Computed values

r²SCAN+rVV10 with HSE06 band edges predicts that F-43m BP(110) deposited on Fm-3m YN(100) has a valence band discontinuity ΔE<sub>v</sub> (positive if higher in BP) of -0.71 eV and a conduction band discontinuity ΔE<sub>c</sub> (positive if higher in BP) of 0.17 eV.